{"compound": "C₁₈H₃₂CdN₆O₈", "space_group": "C2, #5", "system": "substitutional F on the O site, Wyckoff site 4c, atomic coordinates 0.07, 0.29, 0.31", "method": "r2SCAN+rVV10 with HSE06 band edges", "zero phonon line (hole capture at charge 0) [eV]": 3.29, "relaxation energy (hole capture at charge 0) [eV]": 1.91, "mean phonon energy (hole capture at charge 0) [meV]": 104, "emission peak if radiative (hole capture at charge 0) [eV]": 1.38, "emission width at 300 K (hole capture at charge 0) [eV]": 1.07}